[DFT (r2SCAN)] rock-salt BaO: ρ_calc = 5.98 g cm⁻³, cohesive energy = 5.20 eV/atom; vs measured: density 5.992 g/cm³ (rock salt, 298 K, X-ray density), cohesive energy 5.0837 eV per atom (0 K)
[r²SCAN+U] Ca2CoO4 (Immm, #71): ρ_calc = 4.24 g cm⁻³
[HSE06+D3] Se2PtS6 (C2/m, #12): ρ_calc = 4.779 g cm⁻³, ⟨d_NN⟩ = 2.393 Å, unit-cell edge length a = 12.02 Å, unit-cell edge length b = 3.502 Å, unit cell dimension c = 10.13 Å, β (conventional cell) = 117.2 °
[r²SCAN+rVV10] Au2RuTe3 (Cm): ρ_calc = 10.73 g cm⁻³, density of states at the Fermi energy = 0.20 per eV per atom
[r²SCAN+U] InV3O9 (C2/c, #15): ρ_calc = 3.14 g cm⁻³, energy relative to competing phases = 3 meV/atom
[rev-vdW-DF2] NbOBr2F (Imm2): ρ_calc = 3.91 g cm⁻³, energy relative to competing phases = 68 meV/atom
[DFT (r2SCAN)] Pb2Zr2O7 (Fd-3m, #227): ρ_calc = 7.63 g cm⁻³, energy relative to competing phases = 183 meV/atom, cohesive energy = 5.69 eV/atom, density of states at the Fermi energy = 0.22 per eV per atom
[DFT (r2SCAN)] DyVO4 (I41/a, #88): ρ_calc = 6.53 g cm⁻³, energy relative to competing phases = 23 meV/atom
[DFT (r2SCAN)] CuAsF6 (C2/m): ρ_calc = 3.83 g cm⁻³
[DFT (r2SCAN)] Au3NbSe3Te (R3m, #160): ρ_calc = 7.630 g cm⁻³, ⟨d_NN⟩ = 2.553 Å, unit-cell edge length a = 8.768 Å, unit cell dimension c = 10.28 Å, average distance from the Au site to its 6 nearest neighbors = 2.769 Å
[DFT (PBEsol)] cubic ZrAl3: ρ_calc = 4.245 g cm⁻³, ⟨d_NN⟩ = 2.877 Å, unit-cell edge length a = 4.069 Å, average distance from the Al site to its 12 nearest neighbors = 2.877 Å; vs measured: a = 4.073 Å (L1_2, metastable cubic phase); ZrAl3 (tetragonal, I4/mmm): density 4.1 g/cm³
[DFT (r2SCAN)] LiAg3Ta4O12 (Pm, #6): ρ_calc = 8.68 g cm⁻³, energy relative to competing phases = 17 meV/atom, cohesive energy = 6.20 eV/atom
[r²SCAN+rVV10] CuAuTe2Se2 (P21/m, #11): ρ_calc = 7.56 g cm⁻³, energy relative to competing phases = 50 meV/atom, cohesive energy = 3.12 eV/atom, density of states at the Fermi energy = 0.07 per eV per atom
[r²SCAN+rVV10] InSbO4 (Cmmm, #65): ρ_calc = 6.81 g cm⁻³, cohesive energy = 4.57 eV/atom; vs measured: InSbO4 (monoclinic): density 6.89 g/cm³
[r²SCAN+rVV10] a-(La2O3)0.443(Al2O3)0.296(ZrO2)0.261 (remark: a learned potential made the glass): density d = 5.34 g cm⁻³
[hybrid DFT (HSE06)] ErBiO3 (R3c, #161): ρ_calc = 8.83 g cm⁻³, energy relative to competing phases = 45 meV/atom